First-principles data

Zr2Zn (space group I4/mmm)
functional: PBEsol
formation energy: -0.18 eV/atom

In3Pd2Sc3 (space group P-62m)
functional: r2SCAN
elongation of the equilibrium shape: 1
flatness of the equilibrium shape: 1.035
share of the equilibrium shape on its main form of face: 56 %
mean surface energy of the equilibrium shape: 1.22 J/m²
formation energy of a 5 nm particle: -0.569 eV per atom
sphericity of the equilibrium shape: 0.95